With rev-vdW-DF2, we obtain for PtTiSeSTe<sub>2</sub> in P1 (remark: doubtful: it relaxed to a cell whose proportions differ from the given one's by over 8%) a cell volume (Z = 2) of 276.2 Å³ and a volume per atom of 23.02 Å³. With PET-OMAD-S (machine-learned potential), we obtain for SnAuLu in F-43m a cell volume of 283.7 Å³ and a number of atoms in the cell of 12. Calculations on ZrY<sub>2</sub>C<sub>3</sub> in C2/m with r2SCAN yield a cell volume (Z = 2) of 182.3 Å³. With r2SCAN+rVV10, we obtain for IrTeF<sub>7</sub> in P1 a cell volume of 1047 Å³ and a number of atoms in the cell of 72. With r2SCAN, we obtain for MnMoSmGe<sub>2</sub> in P4/nmm a cell volume of 187.1 Å³ and a number of formula units Z of 2. Calculations on CoNb4S8 in P63/mmc with r2SCAN yield a cell volume (Z = 2) of 464.6 Å³. Calculations on KLuO2 in R-3m with r2SCAN yield a cell volume (hexagonal axes, 12 atoms) of 182.5 Å³. Calculations on Pt<sub>2</sub>RhCe in P3<sub>1</sub>21 with r2SCAN yield a cell volume of 207.8 Å³, a number of atoms in the cell of 12 and a volume per atom of 17.32 Å³. With r2SCAN+D4, we obtain for SiTeS in P2<sub>1</sub>/c a cell volume of 354.7 Å³ and a number of atoms in the cell of 12. Calculations on AuTi<sub>3</sub> in P4/mmm with EAM (force field) (remark: doubtful: it relaxed to a cell whose proportions differ from the given one's by over 8%) yield a cell volume (4 atoms) of 71.97 Å³. Calculations on Yb<sub>3</sub>K<sub>6</sub>P<sub>5</sub>S<sub>20</sub> in C2/c with PBEsol yield a cell volume (Z = 8) of 7564 Å³. Calculations on KNaHCl in I-4m2 with MACE-MPA-0 (machine-learned potential) yield a cell volume (16 atoms) of 384.4 Å³.